Simulation summary

When Ca3CdBr6Cl2 in C2/m is calculated with r2SCAN+rVV10, the formation energy is -2.09 eV per atom.
We ran vdW-DF-cx on K2PdPoSe in Imm2 and found that its magnetic moment is 0.00 μB per atom.
When Fe on Si's site in 4H-SiC in P63mc (site 2b at 1/3 2/3 0.25) is calculated with r2SCAN with HSE06 band edges, the transition level above valence band (+2/+1) is 0.35 eV, the transition level below conduction band (+2/+1) is 2.79 eV, the transition level above valence band (+1/0) is 0.92 eV, the transition level below conduction band (+1/0) is 2.22 eV, the transition level above valence band (0/-1) is 1.43 eV and the transition level below conduction band (0/-1) is 1.71 eV.
We ran r2SCAN meta-GGA on Pt3Ga in P4/mbm and found that its mean Bader basin volume (Pt) is 16.6 Å³ and its mean Bader basin volume (Ga) is 9.9 Å³.
When the MgGeP2(101)/CuGaSe2(101) heterointerface, coincidence cell 2 is calculated with HSE06 hybrid DFT (remark: this method missed its lab check), the valence offset (film less substrate) is -0.37 eV.
When Sr2Fe2OSe2F2 in I4/mmm is calculated with OFR2, the magnetic moment is 0.87 μB per atom.
We ran r2SCAN meta-GGA on YScGa in P-62m and found that its shear modulus is 43.3 GPa, its Young's modulus is 107 GPa, its Poisson ratio is 0.24, its density is 4.71 g/cm³, its hydrostatic bulk modulus is 68.5 GPa and its universal anisotropy index is 0.87.
We ran r2SCAN+rVV10 on Na2Sn3I8 in C2/m and found that its energy above hull is 29 meV/atom, its cohesive energy is 2.65 eV/atom, its density is 4.56 g/cm³ and its formation energy with spin-orbit coupling is -0.767 eV/atom.
We ran r2SCAN meta-GGA on the (11-20) surface of RbCuAu4 in P-6m2 and found that its surface energy is 0.73 J/m².
We ran r2SCAN+rVV10 on CdGa4Sb4Se in R3m and found that its lattice thermal conductivity along a at 300 K by the Boltzmann equation in r2SCAN is 12.88 W/(m K), its lattice thermal conductivity along b at 300 K by the Boltzmann equation in r2SCAN is 12.88 W/(m K), its lattice thermal conductivity along c at 300 K by the Boltzmann equation in r2SCAN is 7.54 W/(m K), its free path beyond which half of the heat is carried at 300 K by the Boltzmann equation in r2SCAN is 118.1 nm, its mean lattice thermal conductivity with one isotope of each element at 300 K by the Boltzmann equation in r2SCAN is 11.31 W/(m K) and its share of the heat-carrying phonons' scattering that is by four-phonon collisions at 300 K by the Boltzmann equation in r2SCAN is 17.8 %.
We ran r2SCAN meta-GGA on the (11-20) surface of KHS in R3m (9.8 Å film) and found that its surface energy is 0.25 J/m².
We ran r2SCAN meta-GGA on IrAl3 in P6_3/mmc and found that its nearest neighbours (Ir–Al) is 2.47 Å.
We ran HSE06 with spin–orbit coupling on the GaSb/In0.6875Al0.25Ga0.0625P0.375Sb0.625 interface (substrate: InAs(110)) and found that its hole barrier from the first layer into the second is 0.328 eV and its theoretical first layer's gap is 0.619 eV.
When BaW3Se3 in P6_3/m is calculated with GGA-PBEsol, the volume is 21.9 Å³ per atom.
When Fe14O15 in P-1 (at 600 K) is calculated with r2SCAN+U, the lattice thermal conductivity is 3.1 W/(m K), the isotopically pure lattice thermal conductivity is 3.1 W/(m K), the lattice thermal conductivity in 100 nm grains is 2.6 W/(m K), the lattice thermal diffusivity is 0.81 mm²/s, the isochoric heat capacity is 3.81 MJ/(m³ K) and the heat capacity weighted anharmonic linewidth percent of frequency is 7.4.
When Y3PdAl3Si2 in P-62m is calculated with r2SCAN meta-GGA, the elastic constant (C11) is 160 GPa, the elastic constant (C12) is 64.2 GPa, the elastic constant (C13) is 64.8 GPa, the elastic constant (C33) is 191 GPa and the elastic constant (C44) is 96.2 GPa.